Computed values

We ran PBEsol on PbCdS2 (No. 123) and found that its unit cell volume is 90.93 Å³ and its number of atoms in the cell is 4. We ran HSE06+D3 on F (R-3m) and found that its unit cell volume (hexagonal axes, 6 atoms) is 96.30 Å³. When Mg2Cd4S3Se3 (No. 8) is calculated with r2SCAN, the unit cell volume (24 atoms) is 499.9 Å³. When Fe2Hf5O12 (No. 2) is calculated with PBE, the unit cell volume is 226.7 Å³ and the number of atoms in the cell is 19. We ran r²SCAN+rVV10 on AlRuO4 (No. 12) and found that its unit cell volume (24 atoms) is 231.6 Å³. We ran r²SCAN+rVV10 on Na3TeF (No. 221) and found that its unit cell volume is 99.95 Å³ and its number of atoms in the cell is 5. We ran PBEsol on gallium tantalate (GaTaO4) (No. 1) and found that its unit cell volume is 303.5 Å³, its number of formula units Z is 4 and its volume per atom is 12.65 Å³. When hexaindium heptasulfide (In6S7) (No. 11) is calculated with vdW-DF-cx, the unit cell volume (26 atoms) is 589.9 Å³ and the volume per atom is 22.69 Å³.